First-principles data

amorphous Al₂O₃, Fe-on-Al substitution, site-averaged, E_F at the VBM, referenced to bcc Fe and fcc Al / DFT (r2SCAN) (remark: the same calculation in HSE06 failed its lab check; a learned potential made the glass) / formation energy of the +1 charge state: 4.00 eV / formation energy of the 0 charge state: 4.45 eV / formation energy of the -1 charge state: 7.48 eV / formation energy of the -2 charge state: 12.27 eV